Simulation summary

compound, symmetry, system, theory, result, measured
GdS2, P4/nmm, -, PBE, largest atomic moment 6.89 μB; magnetisation 0.00 T; size of the spin polarisation at Fermi level 0.0 %; lead of parallel spins over the best other order -1 meV per magnetic atom, -
Nb2Se3, P2_1/m, -, r²SCAN, density 6.80 g/cm³; cohesive energy 5.09 eV/atom; states at Fermi level 0.40 per eV per atom, "density = 7.012 g/cm³ (Mo2S3 type, X-ray density, X-ray diffraction)"
NaSrP, P63/mmc, -, r²SCAN+rVV10, magnetic moment 0.00 μB per atom, -
In2MgSe4, R-3m, "sheet, layer count 2", PBE+D3(BJ), cleavage energy 0.30 J/m², -
β-ThNa2F6, -, -, r²SCAN, electronic permittivity by r2SCAN 2.29, -
TlCsSe2, I4/mcm, -, r²SCAN+rVV10, density 6.16 g/cm³; energy above competing phases 11 meV/atom; cohesive energy 2.97 eV/atom, -
TcMoCl7, C2/m, -, r²SCAN+U+rVV10, density 3.33 g/cm³; energy above competing phases 3 meV/atom, -
CsCl-type PdMg, -, -, r²SCAN, density 6.91 g/cm³; cohesive energy 3.62 eV/atom; states at Fermi level 0.40 per eV per atom, -